DFT (r2SCAN) predicts that Sr3Co2TaO9 [C2, no. 5] has a mean combined spin moment of each Co atom and the polarization it induces of 3.31 μ_B.

DFT (r2SCAN) gives Mg4Pd15Sn [P4/mmm] a real part of the dielectric function at 633 nm of -5.0 and an imaginary part of the relative permittivity at 633 nm of 20.

r2SCAN+D4 predicts that hexagonal GST-147 [P-3m1, no. 164] has a crystal density of 6.30 g cm⁻³ and a formation energy ΔE_cp relative to the most competing phases of 4 meV/atom. In experiments on it, the density is 6.503 g/cm³ (trigonal, calculated from lattice parameters).

DFT (r2SCAN) predicts that Be2ZnH6 [Ibam, no. 72] has a ΔE_hull of 31 meV/atom, a cohesive energy of 2.59 eV atom⁻¹ and a crystal density of 1.86 g cm⁻³.

DFT-PBEsol gives Sr2As2O2S3 [C2/m, no. 12] an enthalpy of formation of -1.52 eV atom⁻¹.

DFT-PBEsol gives CdZn3SeTe3 [R3m, no. 160] (at a pressure of 2 GPa) (remark: doubtful) a static dielectric constant ε_0 of 11.0.

DFT-PBEsol gives Na3CrMo2O6 [C2/m, no. 12] (remark: not the ground state) a Debye temperature (elastic) of 579.0 K.

r2SCANh gives In2(CN2)3 [P312] an enthalpy of formation of -0.02 eV atom⁻¹.

DFT-PBEsol gives Zr2FeZn [Fm-3m, no. 225] a crystal density of 7.54 g cm⁻³, a formation energy ΔE_cp relative to the most competing phases of 92 meV/atom and a N(E_F) of 0.70 per eV per atom.

r2SCAN+rVV10 gives K2PuBr6 [C2/m, no. 12] an effective electron mass at 18° to the ab-plane normal of 7.6 m_0 and an electron effective mass along b of 18 m_0.

r2SCAN+rVV10 shifted to the HSE06 gap predicts that C11H9N3O2 [P21] has a calculated E_onset − E_g of 0.15 eV, a direct optical absorption onset E_onset at 10 μm⁻¹ of 2.47 eV, an α_direct at λ = 589 nm of 0.00 per μm and a photovoltaic efficiency limit of a 0.5 μm film from direct optical transitions of 8.9 %.

DFT (r2SCAN) predicts that TlNpWO6 [C2/m, no. 12] has an effective density of states at the valence band edge at 300 K of 1.5e+20 cm⁻³, an energy separation to the next valence band of the same spin of 0.36 eV and a depth of the opposite-spin valence-band top below the VBM of 1.52 eV.